Simulation summary

SnGeP4 (Pbam) by r2SCAN meta-GGA -> net magnetization 0.0 μ_B/atom